Simulation summary

## Ga$_3$AlAs$_3$Sb (Cm, #8)
GAM results
unit-cell volume (16 atoms): 420.3 Å³
volume per atom: 26.27 Å³